We ran PBEsol on tetragonal K₂AuBr₄ in P4/mmm and found that its volume of the conventional unit cell (7 atoms) is 232.3 Å³.

We ran SevenNet-0 (machine-learned potential) on orthorhombic Cd₂SeTe in Pmc2₁ and found that its volume of the conventional unit cell is 264.5 Å³ and its number of formula units Z is 2.